DFT results

r²SCAN+rVV10 predicts that a-Si₃₀.₉Ca₁₀.₆Ba₂.₆O₁₇.₉N₃₈ (remark: a learned potential made the glass) has a vibrational entropy at 300 K of 1.74 k_B per atom and a zero-point energy per atom of 95.7 meV/atom.
r²SCAN+rVV10 gives a-Sn-Ge-W-O (cation ratio Sn:Ge:W = 50:30:20) (remark: a learned potential made the glass) a vibrational entropy at 300 K of 2.43 k_B per atom and a zero-point energy per atom of 73.4 meV/atom.